Computed values

With PBEsol+DMFT, we obtain for tetragonal Ga5CuRu4 (P4/mmm) a γ of 21.74 mJ/(mol K²).
Calculations on tetragonal AlBa8 (I4/mmm) with r²SCAN yield an atomisation energy per atom of 2.21 eV atom⁻¹, a N(EF) of 0.97 per eV per atom, an unenhanced Sommerfeld coefficient γ of 20.52 mJ/(mol K²) and a crystal density of 3.56 g cm⁻³.